Computed values

K2NaTlO3 (P21/c, #14) by r²SCAN => energy above the hull (EAH) 1 meV/atom, E_coh per atom 3.18 eV/atom, mass density 4.49 g cm⁻³, spin-orbit-corrected formation energy per atom -1.261 eV/atom
C6H9N2O5P (Cc) by r²SCAN+rVV10 => energy above the hull (EAH) 149 meV/atom, E_coh per atom 4.82 eV/atom, mass density 1.69 g cm⁻³